Computed values

We ran DFT (r2SCAN) on AlB2-type ScB<sub>2</sub> and found that its cell volume V is 30.16 Å³, its number of atoms in the cell is 3 and its volume per atom is 10.05 Å³.
When HgInSbSe (space group R3m) is calculated with SevenNet-l3i5 (machine-learned potential), the cell volume V (hexagonal axes) is 407.8 Å³, the number of atoms in the cell is 12 and the volume per atom is 33.98 Å³.
When MoPt2Ni (space group P4/mmm) is calculated with OFR2, the cell volume V is 55.64 Å³, the number of formula units Z is 1 and the volume per atom is 13.91 Å³.
When VFe<sub>6</sub>Rh intermetallic (space group P4/mmm) is calculated with DFT (r2SCAN), the cell volume V is 98.88 Å³ and the number of formula units Z is 1.
When rhombohedral BiAlO<sub>3</sub> (space group R3c) is calculated with DFT (PBEsol), the cell volume V (hexagonal axes) is 329.9 Å³, the number of atoms in the cell is 30 and the volume per atom is 11.00 Å³.
When Rb<sub>2</sub>Al<sub>2</sub>As<sub>2</sub>O<sub>7</sub> (space group P-3m1) is calculated with DFT (r2SCAN), the cell volume V is 224.0 Å³ and the number of formula units Z is 1.
We ran r2SCANh on vysotskite (PdS) (space group P4<sub>2</sub>/m) and found that its cell volume V (16 atoms) is 276.2 Å³.
When D019 MoRh3 (space group P63/mmc) is calculated with DFT (PBEsol), the cell volume V is 110.3 Å³ and the number of atoms in the cell is 8.